According to r²SCAN+rVV10, Na2InPaTe4 [P2/m] has a mean Bader atomic volume of sodium of 10.2 Å³, a mean Bader atomic volume of indium of 23.3 Å³, a mean Bader atomic volume of protactinium of 23.4 Å³ and a mean Bader atomic volume of tellurium of 46.4 Å³.
According to r²SCAN+U, Gd2W2O7 [I41/a] has a mean Bader atomic volume of gadolinium of 14.2 Å³, a mean Bader atomic volume of tungsten of 11.6 Å³ and a mean Bader atomic volume of oxygen of 12.7 Å³.
According to r2SCAN, Np2Ir3Zn [R-3m] has a mean Bader atomic volume of neptunium of 18.8 Å³, a mean Bader atomic volume of iridium of 19.4 Å³ and a mean Bader atomic volume of zinc of 11.5 Å³.
According to r2SCAN, Y3Zn3Al [C2/m] has a mean Bader atomic volume of yttrium of 18.4 Å³, a mean Bader atomic volume of zinc of 27.3 Å³ and a mean Bader atomic volume of aluminum of 19.1 Å³.
At the r²SCAN+rVV10 level, RbTlMgBr6 [P312] shows a mean Bader atomic volume of rubidium of 29.6 Å³, a mean Bader atomic volume of thallium of 19.5 Å³, a mean Bader atomic volume of magnesium of 5.9 Å³ and a mean Bader atomic volume of bromine of 40.7 Å³.
According to r2SCAN, PtCu14Au [Amm2] has a mean Bader atomic volume of platinum of 17.1 Å³, a mean Bader atomic volume of copper of 11.5 Å³ and a mean Bader atomic volume of gold of 16.8 Å³.
According to r²SCAN+U+rVV10, Fr2VI6 [R-3m] has a mean Bader atomic volume of francium of 41.9 Å³, a mean Bader atomic volume of vanadium of 11.5 Å³ and a mean Bader atomic volume of iodine of 46.4 Å³.
According to r2SCAN, Rh4Cu5 [I4/mmm] has a mean Bader atomic volume of rhodium of 14.7 Å³ and a mean Bader atomic volume of copper of 11.0 Å³.